At the r²SCAN level, Ba2LaPd9 [R-3m] shows a Pd 4d orbital occupancy per atom of 9.4 and an occupied Pd 4d band centre relative to EF of -2.41 eV.
According to r²SCAN, V₇Au [I4/mmm, No. 139] has a free-carrier plasma frequency of 3.93 eV, an RMS Fermi velocity of 3.52 ×10⁵ m/s, a figure of merit ρ0λ of 11.9 ×10⁻¹⁶ Ω m², a lowest Drude plasma frequency of 3.79 eV, a highest plasma frequency ωp in any direction of 3.99 eV and a resistivity–mean free path product along the best axis of 11.4 ×10⁻¹⁶ Ω m².
According to HSE, Na₂Mg(H₂P₂O₇)₂·4H₂O [P2₁/m, No. 11] has a theoretical minimum direct band gap of 7.34 eV and a theoretical Eg (with SOC) of 7.34 eV.
At the r²SCAN level, Ti3Ru4Si [R-3m] shows an elastic constant C11 of 416 GPa, an elastic constant C12 of 157 GPa, an elastic constant C13 of 169 GPa, an elastic constant C33 of 397 GPa, an elastic constant C44 of 149 GPa and an elastic constant C14 of 24.4 GPa.
At the HSE level, Eu₂ZnN₂ [I4/mmm, No. 139] shows a theoretical energy gap of 0.0 eV.
At the r²SCAN level, Mg₃(BO₃)₂ [R3̄c, No. 167] shows an electric field gradient Vzz at Mg of 0.87 ×10²¹ V/m², an electric field gradient asymmetry η at the magnesium nucleus of 0.34, a magnitude of the Mg quadrupole coupling constant of 4.21 MHz, a highest ν_NQR(Mg) of 1.24 MHz, an electric field gradient Vzz at B of 2.82 ×10²¹ V/m² and an electric field gradient asymmetry η at the boron nucleus of 0.00.
According to r2SCAN+rVV10, CaLa₅S₆ [C2/m, No. 12] has a real permittivity ε′ at 633 nm of -1.9 and an imaginary part of the dielectric constant at a wavelength of 633 nm of 1.7.
At the r²SCAN level, Cs4PrDy2BiSeS7 [Cm] (remark: 4f moments left out) shows a magnetic moment of 0.0 μ_B/atom.
According to r2SCAN+rVV10 with HSE06 band edges, N on Te's site in BaY2Te4 [Pnma] (site 4c at 0.09 0.25 0.58, in the growth that favours it most) has a formation energy at the VBM for charge state 0 of 2.14 eV and a formation energy at the VBM for charge state -1 of 2.17 eV.
According to r2SCAN+U+rVV10, CoSnWO₆ [P1̄, No. 2] has a formation energy per atom of -1.9 eV per atom.
According to r²SCAN, La₂VZnN [P4/mmm, No. 123] has a La 5d partial density of states at the Fermi level per eV per La atom of 0.72, a La 4f partial density of states at the Fermi level per eV per La atom of 0.079, a V 3d partial density of states at the Fermi level per eV per V atom of 0.39, a Zn 3d partial density of states at the Fermi level per eV per Zn atom of 0.015 and a N 2p partial density of states at the Fermi level per eV per N atom of 0.029.
At the r2SCAN+rVV10 level, Ti₃W₃CN₅ [P3m1, No. 156] shows a DOS within ~0.4 eV of EF of 0.429 states/eV per atom.
At the r²SCAN level, TiVC₂ [P6₃/mmc, No. 194] shows an imaginary part of the interband dielectric function at 0.5 eV of 15, an imaginary part of the interband dielectric function at 0.75 eV of 13, an imaginary part of the interband dielectric function at 1 eV of 16, an imaginary part of the interband dielectric function at 1.25 eV of 28, an imaginary part of the interband dielectric function at 1.5 eV of 40 and an imaginary part of the interband dielectric function at 2 eV of 26.
At the r2SCAN+U level, Fe2ScF9 [P-3m1] shows a ratio of bulk to shear moduli (K/G) of 2.23, a compressional wave velocity of 7.58 km/s, a sound velocity vT (shear mode) of 4.02 km/s, a mean sound velocity vm of 4.49 km/s, a Debye temperature TD of 542 K and a minimum lattice thermal conductivity of 1.4 W/mK.
According to LDA, Ni₃Sn [P6₃/mmc, No. 194] (-2.4% uniaxial strain along [1-100]) has a DOS within ~0.2 eV of EF of 0.599 states/eV per atom.
At the PBEsol+DMFT level, FeIr₃ [Pm3̄m, No. 221] shows a largest long-lived d-shell local moment in the paramagnetic state of 1.110 μB, a maximum short-time (τ = 0) d-shell moment of 2.166 μB and a mass enhancement m*/m of 1.570.
According to r²SCAN, Na₂Pd₂NpS₄ [C2/m, No. 12] has a theoretical energy gap of 0.0 eV.
According to r2SCAN+D3(BJ), AlInSi₂S₆ [Cm, No. 8] (-1.2% uniaxial strain along [100]) has a lowest ω_opt(Γ) (< 0 if imaginary) of 62.43 cm^-1.
At the r²SCAN level, Hf₃SnO₈ [P2, No. 3] shows a density of 8.90 g cm⁻³, an energy relative to competing phases of 34 meV/atom and a cohesive energy of the solid of 7.04 eV per atom.
At the r²SCAN level, NbNiZn [P6̄2m, No. 189] shows a Nb 4d orbital occupancy per atom of 4.7, an occupied Nb 4d band centre relative to EF of -2.52 eV, a Ni 3d orbital occupancy per atom of 8.8, an occupied Ni 3d band centre relative to EF of -2.30 eV, a Zn 3d orbital occupancy per atom of 9.9 and an occupied Zn 3d band centre relative to EF of -7.50 eV.
According to r²SCAN, AlOF [Pnma, No. 62] has a density of 3.33 g cm⁻³, an energy relative to competing phases of 35 meV/atom and a cohesive energy of the solid of 5.96 eV per atom.
According to HSE, φ-AgIn2 [I4/mcm] (-4.5% biaxial strain in the (110) plane) has a DOS within ~0.2 eV of EF of 0.302 states/eV per atom and an average of the two in-plane principal stresses (tension taken as positive) of -4.916 GPa.
According to r²SCAN, Sc₂Pd₂Ga [Immm, No. 71] has an unscreened Drude plasma energy of 4.35 eV, a minimum unscreened plasma energy over polarizations of 2.21 eV, an energy of the lowest plasmon mode of 12.66 eV, a localised surface plasmon Q factor (−ε1/ε2) for 633 nm light of 0.24, an absorptance averaged over the solar spectrum in the opaque limit of 44 % and a fraction of daylight transmitted by a 10-nm-thick film of 36 %.
According to rVV10, a neutral Pt vacancy (site 3 of 4) in Pt4SSe6Te [Cm] (24-atom cell, from the pure elements) has a formation enthalpy of 2.5 eV.